Simulation summary

formula & symmetry & case & functional & remark & surface energy [J m⁻²] & measured \\
\hline
BaPdF4 & I4/mcm & (100) surface, ending in 2 F over BaPd & DFT (r2SCAN) & - & 0.43 & - \\
Y2C2Te & Pnma & (110) surface & r2SCAN+rVV10 & - & 1.07 & - \\
Ti₆Co₈Be₁₅ & Fm3̄m, cubic & (110) facet & DFT (r2SCAN) & - & 2.51 & - \\
TaRhAl₂ & P4/mmm, tetragonal & (110) facet, 12.4 Å film & DFT (r2SCAN) & - & 2.18 & - \\
HoCd2 & P6/mmm & (10-11) surface, ending in Cd over Ho & DFT (r2SCAN) & - & 0.97 & - \\
Th2C & R-3m & (10-14) surface & DFT (r2SCAN) & - & 1.01 & - \\
MnAl₂O₅ & C2/c, monoclinic & (001) facet & DFT (r2SCAN) & - & 1.76 & - \\
MgGa2SiAs4 & I-42m & (103) surface & DFT (r2SCAN) & - & 0.80 & - \\
WPd₅Cu₄ & P4/mmm, tetragonal & (110) facet, 7.9 Å film & DFT (r2SCAN) & - & 1.89 & - \\
GaO & P4₁2₁2, tetragonal & (110) facet, terminated by O over GaO & DFT (r2SCAN) & - & 1.04 & - \\
Na₂Ta₅N₈ & P2/m, monoclinic & (113̄) facet & DFT (r2SCAN) & - & 1.06 & - \\
MnGaAl & Amm2, orthorhombic & (011) facet & DFT (r2SCAN) & - & 1.50 & - \\
Zr₆GeSb & P4̄, tetragonal & (110) facet & DFT (r2SCAN) & - & 1.53 & - \\
Pb₂Sn₂S₃Se & P4mm, tetragonal & (110) facet, 11.7 Å film & DFT-LDA & doubtful: it includes the strain energy of another functional's geometry & 0.25 & - \\
Ti3Ni & Cmcm & (001) surface, 4.1 Å film & HSE12s & doubtful: it includes the strain energy of another functional's geometry & 2.04 & - \\
Nb4As3N & P63/mmc & (10-12) surface & DFT (r2SCAN) & - & 1.78 & - \\
CaCr₂Al₁₀ & P4/nmm, tetragonal & (210) facet, terminated by Al (out of 4 Al) over Cr (out of CrAl), Al (out of CrAl), 3 Al (out of 4 Al) and 2 Al & DFT (r2SCAN) & - & 1.27 & - \\
zinc blende InP & - & (110) facet, 10.4 Å film & DFT (PBEsol) & - & 0.70 & surface energy 0.86 J/m² ((110) face, fracture surface energy) \\
Y₄Ir₇Ge₆ & Im3̄m, cubic & (111) facet & DFT (r2SCAN) & - & 1.72 & - \\
BaZnGeSe₄ & Ama2, orthorhombic & (110) facet & r2SCAN+rVV10 & - & 0.37 & - \\
CaPd₂Au₃ & P6/mmm, hexagonal & (101̄0) facet & DFT (r2SCAN) & - & 1.11 & - \\
SrCaSn & Pnma & (112) surface & r2SCAN+rVV10 & - & 0.82 & - \\
ZrMoN₂ & Pnma, orthorhombic & (100) facet, terminated by Zr over N, N and Mo & DFT (r2SCAN) & - & 2.39 & - \\
BaTi₈NbGa₂₆AlO₅ & Amm2, orthorhombic & (001) facet & DFT (r2SCAN) & - & 0.63 & - \\
Na₉ScMo₆O₂₄ & R3̄, rhombohedral & (101̄1) facet & DFT (r2SCAN) & - & 0.45 & - \\
Sc2ZrCo9 & R-3m & (0001) surface & DFT (r2SCAN) & - & 2.05 & - \\
BiGeSe₂I & C2/m, monoclinic & (201) facet, another cut & r2SCAN+D4 & may be polar & 0.36 & - \\
Li₂Hg₃Cd₆SnTe₄Se₈ & P4̄, tetragonal & (103) facet & r2SCAN+rVV10 & - & 0.42 & - \\
Bi₁₂SnO₂₀ & I23, cubic & (310) facet, terminated by Bi (out of Bi₂O₄) over half a plane of O, O, 2 O, half a plane of O, BiO₄ (out of Bi₂O₄) and Bi₂O & DFT (r2SCAN) & - & 0.55 & - \\
CoGa4Al & I4/mcm & (112) surface, no spin & DFT (PBEsol) & - & 1.18 & - \\
TiNi₂Pt₁₀Zn₃ & P4/mmm, tetragonal & (100) facet & DFT (r2SCAN) & - & 2.05 & - \\
MgLa2NbO6 & R-3 & (11-20) surface, 11.4 Å film & hybrid DFT (HSE06) & doubtful: it includes the strain energy of another functional's geometry & 0.66 & - \\